Calculated properties

| crystal | symmetry | system | method | result |
|---|---|---|---|---|
| KMgP | P4/nmm | - | DFT-r2SCAN | distance between the nearest magnesium and phosphorus atoms 2.63 Å; distance between the nearest potassium and phosphorus atoms 3.41 Å |
| Sc5IrAu2 | Pbam | - | DFT-r2SCAN | incompressibility 93 GPa |
| Mg2C3 | C2/m | (001) surface, ending in Mg over C | DFT-r2SCAN | surface relaxation Δz of the outer Mg atoms (relative to the slab center, outward positive) -0.14 Å |
| TiS5 | Cmcm | freestanding sheet, 2-layer-thick film | r2SCAN+D3(BJ) | cleavage energy 0.33 J m-2 |